DFT results

We ran r2SCAN on Sr<sub>2</sub>IrTaO<sub>6</sub> (C2/m, No. 12) and found that its unit cell volume (20 atoms) is 252.6 Å³ and its volume per atom is 12.63 Å³.
We ran rigid-ion Morse (force field) on ZnSiO3 (C2/m) (remark: doubtful: it relaxed to a cell whose proportions differ from the given one's by over 8%) and found that its cell volume V (20 atoms) is 215.6 Å³ and its volume per atom is 10.78 Å³.
We ran SevenNet-l3i5 (machine-learned potential) on BaSrZn6In (P3m1) and found that its cell volume (9 atoms) is 208.3 Å³.
When KRbAl<sub>2</sub>Se<sub>4</sub> (Pm, No. 6) is calculated with PET-OMAD-S (machine-learned potential), the unit cell volume is 265.6 Å³ and the number of atoms in the cell is 8.
When Hf3CoN (Cmcm) is calculated with r2SCAN, the volume of the unit cell (20 atoms) is 309.6 Å³.
We ran r2SCAN on Zr<sub>2</sub>RhIrGe<sub>2</sub> (Pmc2<sub>1</sub>, No. 26) and found that its unit-cell volume is 200.9 Å³ and its number of formula units Z is 2.
We ran PBEsol on Hf<sub>3</sub>ZrC<sub>4</sub> (I4/mmm, No. 139) and found that its cell volume (16 atoms) is 197.5 Å³.
When Zn<sub>3</sub>SiAs<sub>2</sub>Se<sub>2</sub> (P-4m2, No. 115) is calculated with r²SCAN+rVV10, the cell volume is 174.6 Å³ and the number of formula units Z is 1.
We ran r²SCAN+rVV10 on Y3O4Br (Cmcm) and found that its unit cell volume is 548.2 Å³, its number of formula units Z is 4 and its volume per atom is 17.13 Å³.
When Cu<sub>6</sub>MgOF<sub>11</sub> (P1, No. 1) is calculated with r²SCAN+U, the volume of the unit cell is 219.3 Å³ and the number of atoms in the cell is 19.
When K<sub>2</sub>TaNbO<sub>6</sub> (Fm-3m, No. 225) is calculated with PBEsol, the cell volume V (40 atoms) is 506.8 Å³.
When KCaSbI6 (P312) is calculated with r²SCAN+rVV10, the unit cell volume (Z = 1) is 395.6 Å³.
We ran r²SCAN+U on ZrTiO<sub>4</sub> (zirconium titanate) (P2/c, No. 13) and found that its unit cell volume is 127.7 Å³, its number of atoms in the cell is 12 and its volume per atom is 10.64 Å³.
When AcCu<sub>2</sub>Si<sub>2</sub> (I4/mmm, No. 139) is calculated with r2SCAN, the unit cell volume (Z = 2) is 181.4 Å³.
We ran PET-OMat-S (machine-learned potential) on NiIr<sub>2</sub>Se<sub>4</sub> (C2/m, No. 12) and found that its unit cell volume is 262.5 Å³, its number of formula units Z is 2 and its volume per atom is 18.75 Å³.
We ran PBE on Mn<sub>2</sub>AlGa<sub>2</sub> (Cmmm, No. 65) and found that its conventional cell volume is 144.5 Å³ and its number of formula units Z is 2.
When Ga<sub>2</sub>AlSbAs<sub>2</sub> (I-4m2, No. 119) is calculated with r2SCAN, the unit cell volume (12 atoms) is 296.8 Å³ and the volume per atom is 24.73 Å³.
We ran PBEsol on Sb<sub>2</sub>FeGaO<sub>6</sub> (R3, No. 146) and found that its unit cell volume (hexagonal axes, 30 atoms) is 373.4 Å³.
We ran r2SCAN on TaNi2Cu (I-4m2) and found that its volume of the unit cell (Z = 2) is 99.06 Å³.
We ran PET-OMAD-S (machine-learned potential) on epsilon-dititanium nitride and found that its volume of the unit cell is 72.11 Å³ and its number of formula units Z is 2.
We ran PET-OMat-S (machine-learned potential) on Zr<sub>2</sub>TaWN<sub>2</sub> (P4mm, No. 99) and found that its cell volume (6 atoms) is 88.25 Å³ and its volume per atom is 14.71 Å³.
When ScAl3N4 (Pm-3m) is calculated with LDA, the volume of the conventional unit cell is 71.92 Å³ and the number of formula units Z is 1.
When Sn<sub>2</sub>S<sub>3</sub>Se (P1, No. 1) is calculated with r²SCAN+D3(BJ), the unit cell volume is 169.0 Å³ and the number of formula units Z is 1.
When Sr<sub>6</sub>Os<sub>2</sub>ON<sub>6</sub> (R-3, No. 148) is calculated with r2SCAN, the unit cell volume (hexagonal axes, Z = 3) is 830.2 Å³.
When SnSi2O6 (C2) is calculated with MACE-MPA-0+D3(BJ) (machine-learned potential), the cell volume is 253.5 Å³ and the number of formula units Z is 2.
When NbMo<sub>3</sub>Se<sub>2</sub>Te<sub>6</sub> (Cm, No. 8) is calculated with rev-vdW-DF2, the cell volume V (Z = 2) is 587.6 Å³ and the volume per atom is 24.48 Å³.
We ran r2SCAN on Pd3Pt (P63/mmc) and found that its unit cell volume is 120.9 Å³ and its number of atoms in the cell is 8.
When CaIn<sub>2</sub>Te<sub>4</sub> (I422, No. 97) is calculated with r²SCAN+rVV10, the unit cell volume (Z = 2) is 471.8 Å³.
When Ca<sub>2</sub>MgWO<sub>6</sub> (calcium magnesium tungstate) (P2<sub>1</sub>/c, No. 14) is calculated with CHGNet 0.3.0 (machine-learned potential), the cell volume (Z = 2) is 241.1 Å³.
We ran PBEsol on CaCdZn5Se7 (R3m) and found that its conventional cell volume (hexagonal axes, 42 atoms) is 1030 Å³.
When Ru<sub>5</sub>Al (P-62m, No. 189) is calculated with r²SCAN+SOC, the unit cell volume is 81.66 Å³ and the number of atoms in the cell is 6.
When Au2InPd2Sb (P-4m2) is calculated with HSE06, the unit cell volume is 124.9 Å³, the number of formula units Z is 1 and the volume per atom is 20.82 Å³.